First-principles data

Task: estimate the r2SCAN+U result for SrFeF₄ in C2/c.
Answer: electric field gradient Vzz at Sr 3.44 ×10²¹ V/m², Sr quadrupolar asymmetry parameter ηQ 0.70, magnitude of the Sr quadrupole coupling constant 25.3 MHz, highest NQR transition frequency for Sr 4.05 MHz, electric field gradient Vzz at Fe 18.2 ×10²¹ V/m² and Fe quadrupolar asymmetry parameter ηQ 0.43

Q: What does DFT-r2SCAN give for Ti2RhPt9 in P4/mmm?
A: The electric field gradient Vzz at Ti is -0.56 ×10²¹ V/m², the Ti quadrupolar asymmetry parameter ηQ is 0.15, the magnitude of the Ti quadrupole coupling constant is 3.37 MHz, the highest NQR transition frequency for Ti is 0.721 MHz, the electric field gradient Vzz at Rh is -1.63 ×10²¹ V/m² and the Rh quadrupolar asymmetry parameter ηQ is 0.39.

Task: estimate the r2SCAN+rVV10 result for ZrHTeBr in R3m.
Answer: electric field gradient Vzz at Zr 1.66 ×10²¹ V/m², Zr quadrupolar asymmetry parameter ηQ 0.00, magnitude of the Zr quadrupole coupling constant 7.08 MHz, highest NQR transition frequency for Zr 2.13 MHz, electric field gradient Vzz at H -0.53 ×10²¹ V/m² and H quadrupolar asymmetry parameter ηQ 0.00

Q: What does r2SCAN+rVV10 give for Rb6CaTe4 in P63mc?
A: The electric field gradient Vzz at Ca is 0.33 ×10²¹ V/m², the Ca quadrupolar asymmetry parameter ηQ is 0.00, the magnitude of the Ca quadrupole coupling constant is 0.329 MHz and the highest NQR transition frequency for Ca is 0.071 MHz.

Q: What does DFT-r2SCAN give for La₆Ir₃P in P2₁/m?
A: The electric field gradient Vzz at P is 1.49 ×10²¹ V/m² and the P quadrupolar asymmetry parameter ηQ is 0.11.

Q: What does DFT-r2SCAN give for Nb₅Zn in P4/mmm?
A: The electric field gradient Vzz at Zn is -1.16 ×10²¹ V/m², the Zn quadrupolar asymmetry parameter ηQ is 0.00, the magnitude of the Zn quadrupole coupling constant is 3.42 MHz and the highest NQR transition frequency for Zn is 1.03 MHz.

Task: estimate the r2SCAN+rVV10 result for AlPoI in P21/c.
Answer: electric field gradient Vzz at I 45.5 ×10²¹ V/m², I quadrupolar asymmetry parameter ηQ 0.07, magnitude of the I quadrupole coupling constant 758 MHz and highest NQR transition frequency for I 227 MHz

Task: estimate the DFT-r2SCAN result for Pt₆Ge₂Si in P6̄2m.
Answer: electric field gradient Vzz at Ge 8.04 ×10²¹ V/m², Ge quadrupolar asymmetry parameter ηQ 0.00, magnitude of the Ge quadrupole coupling constant 38.1 MHz, highest NQR transition frequency for Ge 6.35 MHz and Si quadrupolar asymmetry parameter ηQ 0.00

Task: estimate the r2SCAN+rVV10 result for NaAgSnCl₄ in Imma.
Answer: electric field gradient Vzz at Na 0.30 ×10²¹ V/m², Na quadrupolar asymmetry parameter ηQ 0.22, magnitude of the Na quadrupole coupling constant 0.756 MHz, highest NQR transition frequency for Na 0.381 MHz, electric field gradient Vzz at Ag -5.11 ×10²¹ V/m² and Ag quadrupolar asymmetry parameter ηQ 0.38

Q: What does r2SCAN+U give for MnTeO₂ in R3̄m?
A: The electric field gradient Vzz at Mn is 2.28 ×10²¹ V/m², the Mn quadrupolar asymmetry parameter ηQ is 0.07, the magnitude of the Mn quadrupole coupling constant is 18.2 MHz, the highest NQR transition frequency for Mn is 5.45 MHz, the electric field gradient Vzz at Te is 44.5 ×10²¹ V/m² and the Te quadrupolar asymmetry parameter ηQ is 0.01.

Task: estimate the DFT-r2SCAN result for Hf4CuC3 in P63/mmc.
Answer: electric field gradient Vzz at Cu -4.44 ×10²¹ V/m², Cu quadrupolar asymmetry parameter ηQ 0.00, magnitude of the Cu quadrupole coupling constant 23.6 MHz and highest NQR transition frequency for Cu 11.8 MHz

Q: What does DFT-r2SCAN give for MnSc₂Se₄ in C2/m?
A: The electric field gradient Vzz at Mn is -1.67 ×10²¹ V/m², the Mn quadrupolar asymmetry parameter ηQ is 0.48, the magnitude of the Mn quadrupole coupling constant is 13.3 MHz, the highest NQR transition frequency for Mn is 3.83 MHz, the electric field gradient Vzz at Sc is 0.28 ×10²¹ V/m² and the Sc quadrupolar asymmetry parameter ηQ is 0.85.

Task: estimate the r2SCAN+rVV10 result for K₄HfS₄ in P1̄.
Answer: electric field gradient Vzz at Hf 6.62 ×10²¹ V/m², Hf quadrupolar asymmetry parameter ηQ 0.58, magnitude of the Hf quadrupole coupling constant 539 MHz and highest NQR transition frequency for Hf 112 MHz

Task: estimate the DFT-r2SCAN result for Cr₂RuRh in Cm.
Answer: electric field gradient Vzz at Ru -0.72 ×10²¹ V/m², Ru quadrupolar asymmetry parameter ηQ 0.48, magnitude of the Ru quadrupole coupling constant 8.04 MHz, highest NQR transition frequency for Ru 2.31 MHz, electric field gradient Vzz at Rh -2.44 ×10²¹ V/m² and Rh quadrupolar asymmetry parameter ηQ 0.61

Q: What does DFT-r2SCAN give for Ba₈RhPd₂Pt in Cmmm?
A: The electric field gradient Vzz at Rh is -2.54 ×10²¹ V/m², the Rh quadrupolar asymmetry parameter ηQ is 0.09, the electric field gradient Vzz at Pd is 2.30 ×10²¹ V/m², the Pd quadrupolar asymmetry parameter ηQ is 0.47, the magnitude of the Pd quadrupole coupling constant is 36.7 MHz and the highest NQR transition frequency for Pd is 10.6 MHz.

Q: What does DFT-r2SCAN give for Ca2AlOsO6 in P21/c?
A: The electric field gradient Vzz at Ca is -2.12 ×10²¹ V/m², the Ca quadrupolar asymmetry parameter ηQ is 0.74, the magnitude of the Ca quadrupole coupling constant is 2.09 MHz, the highest NQR transition frequency for Ca is 0.422 MHz and the electric field gradient Vzz at Al is -0.24 ×10²¹ V/m².